First-principles data

Compound  Symmetry  System  Theory  Remark  Result
Br3Cl3MoRb  Cm  -  r2SCAN+U+rVV10  -  electron DOS effective mass 3.4 mₑ; effective density of states in the conduction band at room temperature 1.6e+20 cm⁻³; gap to the next-higher conduction band in the same spin channel 0.00 eV; spin splitting between the conduction band edges 1.00 eV; hole mass 4.7 mₑ; hole density-of-states effective mass 5.8 mₑ
ordered MgSe0.5S0.5  P3m1  substitutional F on the Se site  r2SCAN with HSE06 band edges  further charges may be stable  (-1/+1) defect level above the top of the valence band 3.43 eV; (-1/+1) defect level below the bottom of the conduction band 0.43 eV
Li5N4Re  Pmmn  temperature: 600 K  r²SCAN  -  lattice thermal conductivity κ_L 3.9 W m-1 K-1; κ_lat without phonon-isotope scattering 3.9 W m-1 K-1; κ_L at 100 nm grain size 3.1 W m-1 K-1; lattice thermal diffusivity (D_lat) 1.1 mm²/s; volumetric heat capacity at constant volume 3.48 MJ/(m³ K); heat-capacity-weighted anharmonic linewidth (% of frequency) 4.9
ordered Sr0.5Ca0.5Au  Pmma  -  r²SCAN  -  cell volume per atom 27.4 Å3/atom